Computed values

compound, symmetry, method, K_HSE06 [GPa], shear modulus (HSE06) [GPa], E (HSE06) [GPa]
HfTiWAu, "P4/nmm, #129", HSE06, 168, 47, 129